Simulation summary

With G₀W₀@r2SCAN, we obtain for CaNbO3 (Pnma) a reduction in band dispersion at EF by G₀W₀ corrections to r²SCAN of 8 %, a r2SCAN+G0W0 occupied QP bandwidth of 0.95 eV and a G_0W_0(r²SCAN) QP spectral weight Z at the Fermi energy of 0.60.

With G₀W₀@r2SCAN, we obtain for trigonal SbTe2 (P-3m1) a reduction in band dispersion at EF by G₀W₀ corrections to r²SCAN of 1 %, a r2SCAN+G0W0 occupied QP bandwidth of 5.46 eV and a G_0W_0(r²SCAN) QP spectral weight Z at the Fermi energy of 0.712.

Calculations on RbBa2Bi2O7 (I4/mmm) with G₀W₀@r2SCAN yield a reduction in band dispersion at EF by G₀W₀ corrections to r²SCAN of -11 %, a r2SCAN+G0W0 occupied QP bandwidth of 6.42 eV and a G_0W_0(r²SCAN) QP spectral weight Z at the Fermi energy of 0.631.